## orthorhombic CaMnO<sub>3</sub>
r2SCAN results
cell volume (Z = 4): 204.8 Å³
volume per atom: 10.24 Å³

## CaO<sub>2</sub> [Cmcm]
r2SCAN results
unit-cell volume (12 atoms): 167.7 Å³

## CTe<sub>2</sub> [Pbcn]
LDA results
cell volume (12 atoms): 349.0 Å³
volume per atom: 29.09 Å³

## CaSnBi<sub>2</sub>O<sub>8</sub> [Cmmm]
PBEsol results
volume of the conventional unit cell (Z = 2): 328.3 Å³

## K<sub>4</sub>Li<sub>4</sub>TeSe<sub>3</sub> [Pm]
optPBE-vdW results
volume of the conventional unit cell: 309.4 Å³
number of formula units Z: 1

## Pb2BiTaO6 [P4/mmm]
BLYP results
volume of the unit cell: 164.7 Å³
number of atoms in the cell: 10
volume per atom: 16.47 Å³

## Bi<sub>2</sub>Sb<sub>2</sub>O<sub>3</sub> [R-3m]
vdW-DF3-opt2 results
unit cell volume (hexagonal axes, 21 atoms): 432.1 Å³
volume per atom: 20.58 Å³

## SrZrPt2 [P4/mmm]
PET-OMat-S (machine-learned potential) results
cell volume V (4 atoms): 88.84 Å³

## LaPdGa [C2/m]
PBEsol results
unit cell volume: 254.6 Å³
number of atoms in the cell: 12
volume per atom: 21.22 Å³

## AgAsSe [Pnma]
r2SCAN+rVV10 results
unit cell volume: 301.1 Å³
number of atoms in the cell: 12
volume per atom: 25.09 Å³

## CaNi<sub>4</sub>Si<sub>6</sub> [I-42m]
MACE-MPA-0 (machine-learned potential) results
unit cell volume: 313.6 Å³
number of atoms in the cell: 22
volume per atom: 14.26 Å³

## AlGa<sub>2</sub>N<sub>3</sub> [P-3m1]
PBE results
unit cell volume (Z = 1): 55.86 Å³